Computed values

Compound  Space group  System  Method  Remark  Result
SnV2S4Se2  P3m1  -  PBEsol+DMFT  -  γ 30.771 mJ/(mol K²)
Zn5Pd3  Cmmm  -  DFT-r2SCAN  -  distance to the convex hull 18 meV/atom; cohesive energy (E_coh) 2.93 eV/atom; total DOS at the Fermi energy 0.33 per eV per atom; γ_bare 6.32 mJ/(mol K²); mass per unit volume 9.58 g/cm³
CaC2O4  Pmna  -  DFT-r2SCAN  -  CV at 50 K 21.7 J/(mol K); CV at 100 K 51.1 J/(mol K); CV at 200 K 86.1 J/(mol K); CV at 298 K 106.4 J/(mol K); CV at 600 K 140.7 J/(mol K); CV at 1000 K 158.9 J/(mol K)
BiCoS  Pmn21  (010) plane strained biaxially by +2.25%, remaining dimensions unchanged  PBEsol+DMFT  -  γ 3.285 mJ/(mol K²)
Zn2BaLi2Si2  R-3m  -  DFT-r2SCAN  -  distance to the convex hull 0.0 meV/atom; cohesive energy (E_coh) 2.89 eV/atom; total DOS at the Fermi energy 0.27 per eV per atom; γ_bare 4.41 mJ/(mol K²); mass per unit volume 4.00 g/cm³
LaMn3Rh3P4  P-6m2  -  PBEsol+DMFT  -  γ 47.18 mJ/(mol K²)
Sn2Ni3Sb  P4/mmm  -  PBEsol+DMFT  -  γ 6.024 mJ/(mol K²)
Ti3Ir3Ge2Si  P-62m  -  DFT-r2SCAN  -  distance to the convex hull 0.0 meV/atom; cohesive energy (E_coh) 6.20 eV/atom; total DOS at the Fermi energy 0.83 per eV per atom; γ_bare 17.64 mJ/(mol K²); mass per unit volume 11.09 g/cm³; DFT+SOC formation energy -0.875 eV/atom
Rh4Mn3Hf  Im-3m  -  DFT-r2SCAN  -  distance to the convex hull 9 meV/atom; cohesive energy (E_coh) 5.38 eV/atom; total DOS at the Fermi energy 0.49 per eV per atom; γ_bare 9.28 mJ/(mol K²); mass per unit volume 10.58 g/cm³; DFT+SOC formation energy -0.655 eV/atom
ScHfZr4Ge4  P4/m  -  DFT-r2SCAN  -  distance to the convex hull 18 meV/atom; cohesive energy (E_coh) 5.73 eV/atom; total DOS at the Fermi energy 0.64 per eV per atom; γ_bare 15.0 mJ/(mol K²); mass per unit volume 7.52 g/cm³; DFT+SOC formation energy -0.867 eV/atom
Bi5Sn2In5  C2/m  -  r2SCAN+rVV10  -  distance to the convex hull 120 meV/atom; cohesive energy (E_coh) 2.65 eV/atom; total DOS at the Fermi energy 0.52 per eV per atom; γ_bare 14.9 mJ/(mol K²); mass per unit volume 8.91 g/cm³; DFT+SOC formation energy 0.084 eV/atom
ZnSrBaN2  I4mm  -  DFT-r2SCAN  -  entropy of lattice vibrations at 50 K 19.0 J/(mol K); entropy of lattice vibrations at 100 K 57.5 J/(mol K); entropy of lattice vibrations at 200 K 118.0 J/(mol K); entropy of lattice vibrations at 298 K 159.5 J/(mol K); entropy of lattice vibrations at 600 K 240.5 J/(mol K); entropy of lattice vibrations at 1000 K 302.5 J/(mol K)
Ni7PtSi8  P-1  -  DFT-r2SCAN  -  entropy of lattice vibrations at 50 K 18 J/(mol K); entropy of lattice vibrations at 100 K 88 J/(mol K); entropy of lattice vibrations at 200 K 251 J/(mol K); entropy of lattice vibrations at 298 K 381 J/(mol K); entropy of lattice vibrations at 600 K 640 J/(mol K); entropy of lattice vibrations at 1000 K 840 J/(mol K)
Ga2Cs2As2O  C2/m  -  r2SCAN+rVV10  -  entropy of lattice vibrations at 50 K 42.7 J/(mol K); entropy of lattice vibrations at 100 K 107.8 J/(mol K); entropy of lattice vibrations at 200 K 203.7 J/(mol K); entropy of lattice vibrations at 298 K 266.7 J/(mol K); entropy of lattice vibrations at 600 K 384.3 J/(mol K); entropy of lattice vibrations at 1000 K 472.5 J/(mol K)
VP2  C2/m  -  PBEsol+DMFT  -  γ 0.984 mJ/(mol K²)
NiCo7Ti4  P2/m  at a pressure of 20 GPa  PBEsol+DMFT  -  γ 52.92 mJ/(mol K²)
CoRh5  P4/mmm  at a pressure of 6 GPa  PBEsol+DMFT  -  γ 34.290 mJ/(mol K²)
AlFe8Hf3  R3m  -  DFT-r2SCAN  -  distance to the convex hull 18 meV/atom; cohesive energy (E_coh) 5.23 eV/atom; total DOS at the Fermi energy 0.41 per eV per atom; γ_bare 11.6 mJ/(mol K²); mass per unit volume 9.99 g/cm³; DFT+SOC formation energy -0.234 eV/atom
non-crystalline Si19.9Ti5.9P4.6Zr2.3O67.4  -  -  r2SCAN+rVV10  a learned potential made the glass  vibrational entropy at 300 K 1.84 k_B per atom; phonon zero-point energy 97.5 meV/atom
Ca2Sr5  C2/c  -  DFT-r2SCAN  -  cohesive energy (E_coh) 1.88 eV/atom; total DOS at the Fermi energy 0.47 per eV per atom; γ_bare 7.84 mJ/(mol K²); mass per unit volume 2.34 g/cm³
Li7Ni2  P-31m  -  PBEsol+DMFT  -  γ 17.766 mJ/(mol K²)
Co2TiSc(110) surface  P4/mmm  8.4 Å thin film  PBEsol+DMFT  -  γ 11.240 mJ/(mol K²)
Ni2Co3Pd2  R3m  -2% biaxial strain parallel to (11-20)  PBEsol+DMFT  -  γ 172.62 mJ/(mol K²)
D019 PtCo3  -  -  r2SCAN, harmonic  -  upper-to-lower edge frequency ratio of the lowest phonon band gap (r2SCAN, 1 if no gap) 1.07; zero-point vibrational energy (ZPVE) from the r2SCAN meta-GGA 35.3 meV/atom; vibrational entropy S_vib at 298 K (r2SCAN) 119.2 J/(mol K)